Computed values

Task: estimate the HSE06 with spin–orbit coupling result for conduction electrons in tetragonal BaSr2Hf2O7 (space group I4/mmm).
Answer: maximum PF/τ at 300 K 5.5 ×10¹⁰ W/(m K² s), maximum PF/τ at 600 K 12 ×10¹⁰ W/(m K² s) and maximum PF/τ at 900 K 23 ×10¹⁰ W/(m K² s)